Pb2Ta2CS2 [R-3m] by r2SCAN, from the Fermi surface -> average plasma frequency 4.99 eV
Hf4LiS7 [R3m] by r2SCAN+rVV10, from the Fermi surface -> average plasma frequency 3.47 eV